DFT results

At the DFT-PBE level, As2 B1 In2 P1 in I-4m2 shows a heat of formation of 0.1 eV per atom.